When Nb12 Rh1 Sn3 (No. 47) is calculated with r2SCAN, the energy above the convex hull is 12 meV per atom, the cohesion energy is 6.01 eV/atom, the DOS at the Fermi level is 0.86 per eV per atom, the bare Sommerfeld coefficient is 32.3 mJ/(mol K²), the calculated density is 8.96 g cm⁻³ and the formation energy with SOC is -0.237 eV/atom. We ran r2SCAN on Ag6 Au1 (No. 166) and found that its energy above the convex hull is 34 meV per atom, its cohesion energy is 2.95 eV/atom, its DOS at the Fermi level is 0.26 per eV per atom, its bare Sommerfeld coefficient is 4.20 mJ/(mol K²), its calculated density is 11.49 g cm⁻³ and its formation energy with SOC is 0.000 eV/atom. When MgMn6P4 (P-6m2) is calculated with r2SCAN, the energy above the convex hull is 25 meV per atom, the cohesion energy is 3.72 eV/atom, the DOS at the Fermi level is 0.41 per eV per atom, the bare Sommerfeld coefficient is 10.6 mJ/(mol K²) and the calculated density is 5.62 g cm⁻³. When As2 Fe1 Nb6 (No. 189) is calculated with PBEsol+DMFT, the Sommerfeld coefficient γ is 19.377 mJ/(mol K²). When Ba4Cu2O7 (P21/c) is calculated with r2SCAN, the vibrational entropy S_vib at T = 50 K is 31 J/(mol K), the vibrational entropy S_vib at T = 100 K is 105 J/(mol K), the vibrational entropy S_vib at T = 200 K is 240 J/(mol K), the vibrational entropy S_vib at T = 298 K is 344 J/(mol K), the vibrational entropy S_vib at T = 600 K is 552 J/(mol K) and the vibrational entropy S_vib at T = 1000 K is 714 J/(mol K). When Zr59B25Ti16 metallic glass is calculated with r2SCAN (remark: a learned potential made the glass), the DOS at the Fermi level is 0.86 per eV per atom and the unrenormalised electronic heat capacity coefficient is 2.4 ×10⁻⁴ k_B/K per atom. When Sc8Ge3SiTe4 (R-3m) is calculated with r2SCAN, the energy above the convex hull is 29 meV per atom, the cohesion energy is 4.76 eV/atom, the DOS at the Fermi level is 0.13 per eV per atom, the bare Sommerfeld coefficient is 5.0 mJ/(mol K²), the calculated density is 4.97 g cm⁻³ and the formation energy with SOC is -1.152 eV/atom. We ran r2SCAN on Ba2 Cu1 N1 Pd1 (No. 123) and found that its energy above the convex hull is 88 meV per atom, its cohesion energy is 3.81 eV/atom, its DOS at the Fermi level is 0.18 per eV per atom, its bare Sommerfeld coefficient is 2.10 mJ/(mol K²) and its calculated density is 6.46 g cm⁻³. We ran r2SCAN on LiHC2O2 (P-1) and found that its C_v(50 K) is 11.4 J/(mol K), its C_v(100 K) is 30.6 J/(mol K), its C_v(200 K) is 58.2 J/(mol K), its C_v(298 K) is 76.8 J/(mol K), its C_v(600 K) is 110.4 J/(mol K) and its C_v(1000 K) is 129.0 J/(mol K). When Fe2NiAl (F-43m) is calculated with r2SCAN, the energy above the convex hull is 50 meV per atom, the cohesion energy is 4.68 eV/atom, the DOS at the Fermi level is 0.31 per eV per atom, the bare Sommerfeld coefficient is 2.92 mJ/(mol K²) and the calculated density is 7.06 g cm⁻³. We ran r2SCAN on Sc2 Si1 (No. 129) and found that its energy above the convex hull is 67 meV per atom, its cohesion energy is 4.89 eV/atom, its DOS at the Fermi level is 0.65 per eV per atom, its bare Sommerfeld coefficient is 4.62 mJ/(mol K²) and its calculated density is 3.22 g cm⁻³. When Fe1 Pt1 Ru1 Ta1 (No. 47) is calculated with r2SCAN, the energy above the convex hull is 40 meV per atom, the cohesion energy is 6.57 eV/atom, the DOS at the Fermi level is 0.44 per eV per atom, the bare Sommerfeld coefficient is 4.12 mJ/(mol K²), the calculated density is 15.23 g cm⁻³ and the formation energy with SOC is -0.425 eV/atom.